Simulation summary

Mg2InBi5 in I4/mmm, No. 139 / r²SCAN (remark: doubtful: it relaxed to a cell whose proportions differ from the given one's by over 8%) / unit-cell volume (Z = 2) 459.5 Å³
Sc2NiRh5B2 in P4/mbm, No. 127 / r²SCAN / cell volume V (Z = 2) 258.2 Å³ / volume per atom 12.91 Å³
Cr3C2 in Cmcm, No. 63 / HSE06 / unit cell volume (20 atoms) 171.3 Å³ / volume per atom 8.566 Å³
CsAu3O2 in P-3m1 / PBE / cell volume (6 atoms) 173.6 Å³